Task: estimate the HSE06 result for AsSbSeTe2 in C2 (at 2 GPa).
Answer: calculated band gap 0.00 eV